Computed values

At the r²SCAN level, CdBeS2 (Pmc21) shows a powder SHG coefficient of 5.99 pm/V, a d_max for E(2ω) ∥ E(ω) of 12.2 pm/V and a Miller coefficient of 0.075 pm/V.

At the r2SCAN+rVV10 shifted to the HSE06 gap level, CsAt2 (I4/mmm) shows an optical absorption edge at 10 μm⁻¹ (direct transitions only) of 1.87 eV and a photovoltaic efficiency limit of a 0.5 μm film from direct optical transitions of 24.5 %.

At the GGA-PBEsol level, ScB3N4 (P-43m) (P-42m order) shows a 50th-percentile optical transition energy of 8.059 eV.

At the r²SCAN level, the (011) face of NiSi2P3 (Imm2) (top layer Ni, then P) shows a vacuum work function of 5.14 eV.

According to GGA-PBEsol, ScInGaTiO6 (R3) (on the lattice of ScInGaCrO6) has a calculated Eg of 0.00 eV.

According to r2SCAN+rVV10, orthorhombic Ag3Sn(001)/monoclinic La2SiO5(10-1) (remark: this method failed a lab check: work of separation) has an ideal work of separation of 0.669 J/m^2.

At the GGA-PBEsol level, zinc-blende InAs shows a formation energy from the elements of -0.20 eV per atom. Experiment gives InAs (F-43m) a formation enthalpy of -58.6 kJ/mol (298 K).

At the r2SCAN+U+rVV10 level, MnIn2Cl2F2 (C2/m) shows a formation energy from the elements of -1.78 eV per atom.

According to r2SCAN+rVV10, MgHgCd2S4 (I-42m) has a formation energy from the elements of -0.85 eV per atom.

According to r²SCAN, Y2Ir7 (R-3m) has a formation energy from the elements of -0.55 eV per atom.

At the r2SCAN+U level, Ba2MnTiO6 (R-3m) (at 600 K) shows an upper cut-off frequency enclosing 50% of the integrated spectral thermal conductivity κ(ω) for 100 nm grains of 68 1/cm and an upper cut-off frequency enclosing 90% of the integrated spectral thermal conductivity κ(ω) for 100 nm grains of 314 1/cm.

According to r2SCAN+rVV10+SOC, IrAg2CuAl4 (P3m1) (+0.8% uniaxial strain along [11-20]) has an average DOS within approximately ±0.2 eV of the Fermi level of 0.226 states/eV per atom.

According to r²SCAN, the (100) surface of Y2Pt6Al (C2/m) (ending in Y over 2 Pt) has a surface energy of 1.67 J/m^2.

At the TASK level, KCa2InCl6 (R3) shows an average electron effective mass of 0.91 m_0.

According to r2SCAN+rVV10, cubic Ta(110)/tetragonal Pb2ZrTiO6(110) [perovskite (100)] has a closest atomic contact across the interface of 2.04 Å and an interface dipole potential step ΔV of 1.91 eV.

According to r2SCAN+D3(BJ), NbW3S3Se5 (P3m1) has a crystallographic density Dx of 7.918 g cm⁻³, a mean nearest-neighbour (NN) spacing of 2.495 Å, a cell parameter a of 3.283 Å, a lattice parameter c of 25.51 Å and a ⟨d⟩ from the Nb site to its 6 NNs of 2.562 Å.